Simulation summary

compound & symmetry & theory & local orbital moment on Mn with [0 1 −0.07] as the spin quantisation axis [μB] \\
\hline
monoclinic AgMnSe2O8 & C2/m & r2SCAN + spin-orbit coupling & -0.019 \\